Simulation summary

compound	space group	theory	remark	largest local moment [μ_B]	Js [T]	min(E_non-FM) − EFM [meV per magnetic atom]
orthorhombic F6 Fe1 K2 Mg1	Immm	r2SCAN+U	the magnetic order is undecided	3.49	0.00	0.0
triclinic Cl5 N1 Rb1 Re1	P-1	r2SCAN+rVV10	-	0.92	0.00	-103